r²SCAN run on Sc3Si5 (Fdd2) finished: unit cell volume (Z = 8) = 1087 Å³, volume per atom = 16.99 Å³
MEAM (force field) run on MnCoNi6 (P4/mmm) finished: unit cell volume = 89.10 Å³, number of atoms in the cell = 8